First-principles data

| Crystal | Space group | Theory | Result |
|---|---|---|---|
| Ta4GeB | P4/mcc | DFT-r2SCAN | mean Bader basin volume V_Bader of Ta 15.6 Å3; mean Bader basin volume V_Bader of Ge 17.0 Å3; mean Bader basin volume V_Bader of B 11.2 Å3 |
| Ti2RhIr5 | Amm2 | DFT-r2SCAN | mean Bader basin volume V_Bader of Ti 8.4 Å3; mean Bader basin volume V_Bader of Rh 14.7 Å3; mean Bader basin volume V_Bader of Ir 16.5 Å3 |
| La8CoPdPt2 | P2/m | DFT-r2SCAN | mean Bader basin volume V_Bader of La 29.8 Å3; mean Bader basin volume V_Bader of Co 29.6 Å3; mean Bader basin volume V_Bader of Pd 38.9 Å3; mean Bader basin volume V_Bader of Pt 39.7 Å3 |
| KBa2ReN4 | P2_1 | DFT-r2SCAN | mean Bader basin volume V_Bader of K 19.3 Å3; mean Bader basin volume V_Bader of Ba 26.2 Å3; mean Bader basin volume V_Bader of Re 13.3 Å3; mean Bader basin volume V_Bader of N 18.7 Å3 |
| Hf2Zn2In | P4/mbm | DFT-r2SCAN | mean Bader basin volume V_Bader of Hf 16.2 Å3; mean Bader basin volume V_Bader of Zn 18.2 Å3; mean Bader basin volume V_Bader of In 23.3 Å3 |
| Mg6PdZn | I4/mmm | DFT-r2SCAN | mean Bader basin volume V_Bader of Mg 13.8 Å3; mean Bader basin volume V_Bader of Pd 41.1 Å3; mean Bader basin volume V_Bader of Zn 30.6 Å3 |
| ZrGeF6 | P2/c | r2SCAN+rVV10 | mean Bader basin volume V_Bader of Zr 9.3 Å3; mean Bader basin volume V_Bader of Ge 15.9 Å3; mean Bader basin volume V_Bader of F 13.1 Å3 |
| Zr3Ti2Co3 | Cmcm | DFT-r2SCAN | mean Bader basin volume V_Bader of Zr 16.3 Å3; mean Bader basin volume V_Bader of Ti 11.8 Å3; mean Bader basin volume V_Bader of Co 20.0 Å3 |
| Mg5Au | Cmmm | DFT-r2SCAN | mean Bader basin volume V_Bader of Mg 11.8 Å3; mean Bader basin volume V_Bader of Au 58.4 Å3 |
| HfZr3Ru4 | R-3m | DFT-r2SCAN | mean Bader basin volume V_Bader of Hf 13.2 Å3; mean Bader basin volume V_Bader of Zr 12.9 Å3; mean Bader basin volume V_Bader of Ru 21.4 Å3 |
| BiPoI | P3m1 | r2SCAN+rVV10 | mean Bader basin volume V_Bader of Bi 28.3 Å3; mean Bader basin volume V_Bader of Po 43.5 Å3; mean Bader basin volume V_Bader of I 45.8 Å3 |
| Sc2In | P-62m | DFT-r2SCAN | mean Bader basin volume V_Bader of Sc 15.6 Å3; mean Bader basin volume V_Bader of In 39.7 Å3 |
| La6Bi5Se | C2/m | r2SCAN+rVV10 | mean Bader basin volume V_Bader of La 25.0 Å3; mean Bader basin volume V_Bader of Bi 46.4 Å3; mean Bader basin volume V_Bader of Se 37.5 Å3 |
| La3NiPd2 | P2_1/m | DFT-r2SCAN | mean Bader basin volume V_Bader of La 23.7 Å3; mean Bader basin volume V_Bader of Ni 22.9 Å3; mean Bader basin volume V_Bader of Pd 27.0 Å3 |
| CaZn2Ga3 | P6/mmm | DFT-r2SCAN | mean Bader basin volume V_Bader of Ca 15.1 Å3; mean Bader basin volume V_Bader of Zn 16.9 Å3; mean Bader basin volume V_Bader of Ga 21.0 Å3 |
| Sr6Cu3P5 | P4_2mc | r2SCAN+rVV10 | mean Bader basin volume V_Bader of Sr 22.1 Å3; mean Bader basin volume V_Bader of Cu 25.1 Å3; mean Bader basin volume V_Bader of P 39.5 Å3 |